Calculated properties

| Crystal | Symmetry | Functional | Remark | Net magnetic moment [μB per formula unit] |
|---|---|---|---|---|
| Ge1 Rh3 Tb2 | R-3m, rhombohedral | DFT-r2SCAN | 4f moments left out | 0.00 |
| VW2S4 | C2/m | DFT-HSE06 | another spin order may be lower | 3.01 |
| Co8 Fe1 | I4/mmm, tetragonal | DFT-HSE06 | - | 17.78 |
| valentinite (Sb2O3) | - | DFT-r2SCAN | - | 0.00 |
| Cl6 Cr2 Rb1 | I-4, tetragonal | r²SCAN+U | - | 7.00 |
| Cd3 Gd1 Lu2 | Cmmm, orthorhombic | DFT-r2SCAN | - | 7.9 |
| LiNi7 | Fm-3m | DFT-r2SCAN | - | 4.34 |
| Cs2 F12 Ge1 Mn3 | R-3m, rhombohedral | PBE+U | another spin order may be lower | 5.00 |
| Ir1 Sr4 Zn3 | Pmm2, orthorhombic | DFT-r2SCAN | - | 0.00 |
| SrW3 | P-3m1 | DFT-r2SCAN | the magnetic order is undecided | 0.01 |
| Co6 In5 Mn1 | Cmmm, orthorhombic | DFT-r2SCAN | - | 0.00 |
| Ga1 Mn2 Ta1 | Fm-3m, cubic | DFT-r2SCAN | - | 5.02 |
| Mn1 Ta2 W3 | R-3m, rhombohedral | PBEsol+SOC | another spin order may be lower | 1.03 |
| InTiVI6 | C2 | r²SCAN+U+rVV10 | - | 4.00 |
| Suzuki-type Na6CdCl8 | - | DFT-r2SCAN | - | 0.00 |
| Ni6 Pd3 Pt1 | Pm, monoclinic | DFT-r2SCAN | another spin order may be lower | 6.25 |
| Np1 Rh2 Si2 | I4/mmm, tetragonal | DFT (LDA) | other calculations of this phase find no net moment | 3.74 |
| Na1 O3 Os1 | Pnma, orthorhombic | BEEF-vdW | in its own antiferromagnetic order | 0.00 |
| Gd2Mo4O15 | P-1 | r²SCAN+U | the magnetic order is undecided | 0.00 |
| Co3 Fe2 Y1 | P6/mmm, hexagonal | DFT-r2SCAN | - | 9.62 |
| Hf2 N10 Zr7 | R-3m, rhombohedral | DFT-r2SCAN | - | 0.00 |
| Ba1 Cu1 Ho2 O5 | Pnma, orthorhombic | HSE06+D3 | in its own antiferromagnetic order; 4f moments left out | 0.00 |
| K3 Pt2 Ti1 | P-3m1, trigonal | DFT-PBEsol | - | 0.00 |
| MnRuPd2 | Pmmm | DFT-r2SCAN | not the ground state; doubtful | 2.54 |